Simulation summary

r2SCAN gives GaPd₂Sr₈ (#8) a unit cell volume of 876.7 Å³ and a number of atoms in the cell of 22. PET-MAD-S 1.6 (machine-learned potential) gives VTa₃S₁₀ (#25) a unit cell volume (Z = 1) of 302.9 Å³. PBEsol gives AuPd₃Ca₈ (#89) a unit cell volume of 323.2 Å³ and a number of formula units Z of 1. r2SCAN predicts that SnIr₂Y₂ (#15) has a unit cell volume of 431.2 Å³ and a number of formula units Z of 4. r2SCAN gives WTa₅ (#2) a unit cell volume of 105.9 Å³ and a number of formula units Z of 1. r2SCAN predicts that thallium cadmium trifluoride (TlCdF₃) (#156) has a unit cell volume of 84.35 Å³ and a number of atoms in the cell of 5. PBE gives disilver telluride (Ag₂Te) (#221) a unit cell volume of 1760 Å³ and a number of formula units Z of 6. PBEsol predicts that AlMoTiC (#186) has a unit cell volume (8 atoms) of 105.4 Å³. PBE+U gives SnIrGd₄ (#216) a unit cell volume of 2671 Å³, a number of formula units Z of 16 and a volume per atom of 27.82 Å³. PET-MAD-S 1.6 (machine-learned potential) predicts that Ta₄AuC₂Bi (#187) has a unit cell volume (8 atoms) of 125.2 Å³. r2SCAN+rVV10 gives K₃SbH₂ (#144) a unit cell volume (18 atoms) of 472.3 Å³. r2SCAN gives WNbS₄ (#187) a unit cell volume (Z = 1) of 118.6 Å³.